Computed values

Q: What does r²SCAN+rVV10 give for monoclinic UBr₂Cl₂ (C2/m)?
A: The electron mass within layers is 5.5 m_e, the electron density of states mass is 6.3 m_e, the effective density of conduction states at 300 K is 3.9e+20 per cm³, the distance to the next conduction band of its spin is 0.08 eV, the hole mass is 16 m_e and the hole mass within layers is 11 m_e.

Q: What does r²SCAN+rVV10 give for triclinic C₁₂H₂₀N₁₂Na₂NiO₁₈ (P1̄)?
A: The electron mass within layers is 32 m_e, the electron density of states mass is 14 m_e, the effective density of conduction states at 300 K is 1.4e+21 per cm³, the distance to the next conduction band is 1.07 eV, the hole density of states mass is 24 m_e and the effective density of valence states at 300 K is 2.9e+21 per cm³.

Task: estimate the r²SCAN+rVV10 result for Zn2Br3Cl (Pmm2).
Answer: electron mass within layers 0.31 m_e, electron density of states mass 0.32 m_e, effective density of conduction states at 300 K 4.5e+18 per cm³, distance to the next conduction band 1.21 eV, hole mass 1.6 m_e and hole mass within layers 1.1 m_e

Task: estimate the r²SCAN+rVV10 result for monoclinic Bi₂GaS₄Cl (C2/m).
Answer: electron mass within layers 0.30 m_e, electron density of states mass 0.56 m_e, effective density of conduction states at 300 K 1e+19 per cm³, distance to the next conduction band 1.06 eV, hole mass 0.85 m_e and hole mass within layers 0.61 m_e

Q: What does r²SCAN+rVV10 give for SbOF (Pnma)?
A: The electron mass within layers is 0.51 m_e, the electron density of states mass is 0.68 m_e, the effective density of conduction states at 300 K is 1.4e+19 per cm³, the distance to the next conduction band is 0.13 eV, the hole mass is 2.9 m_e and the hole mass within layers is 6.6 m_e.

Task: estimate the r²SCAN+rVV10 result for monoclinic indium aluminum sulfide InAlS₃ (P2₁/m).
Answer: electron mass within layers 0.59 m_e, electron density of states mass 1.1 m_e, effective density of conduction states at 300 K 2.9e+19 per cm³, distance to the next conduction band 0.23 eV, hole mass 1.9 m_e and hole mass within layers 3.8 m_e

Q: What does r²SCAN+rVV10 give for TaO2At (Cmcm)?
A: The electron mass within layers is 0.32 m_e, the electron density of states mass is 1.2 m_e, the effective density of conduction states at 300 K is 3.3e+19 per cm³, the distance to the next conduction band is 0.34 eV, the hole mass is 0.60 m_e and the hole mass within layers is 0.46 m_e.

Task: estimate the r²SCAN+rVV10 result for monoclinic Li₂TeO₃ (C2/c).
Answer: electron mass within layers 1.4 m_e, electron density of states mass 3.8 m_e, effective density of conduction states at 300 K 1.9e+20 per cm³, distance to the next conduction band 0.32 eV, hole mass 4.5 m_e and hole mass within layers 4.5 m_e

Task: estimate the r²SCAN+rVV10 result for monoclinic tin fluoride SnF₂ (C2/m).
Answer: electron mass within layers 0.71 m_e, electron density of states mass 1.5 m_e, effective density of conduction states at 300 K 4.7e+19 per cm³, distance to the next conduction band 0.35 eV, hole mass 1.5 m_e and hole mass within layers 1.3 m_e

Q: What does r²SCAN+U+rVV10 give for HgMn5Br12 (C2/m)?
A: The electron mass within layers is 1.6 m_e, the electron density of states mass is 2.6 m_e, the effective density of conduction states at 300 K is 1e+20 per cm³, the distance to the next conduction band of its spin is 1.43 eV, the distance to the conduction bottom of the other spin is 0.14 eV and the hole mass is 2.6 m_e.

Q: What does r²SCAN+rVV10 give for WO(P2O7) (Pnma)?
A: The electron mass within layers is 0.95 m_e, the electron density of states mass is 5.0 m_e, the effective density of conduction states at 300 K is 2.8e+20 per cm³, the distance to the next conduction band is 0.00 eV, the hole mass is 8.2 m_e and the hole mass within layers is 7.9 m_e.

Q: What does r²SCAN+U+rVV10 give for monoclinic CoSeO₃·H₂O (P2₁/c)?
A: The electron mass within layers is 30 m_e, the electron density of states mass is 22 m_e, the effective density of conduction states at 300 K is 2.6e+21 per cm³, the distance to the next conduction band of its spin is 0.00 eV, the hole mass is 3.9 m_e and the hole mass within layers is 2.7 m_e.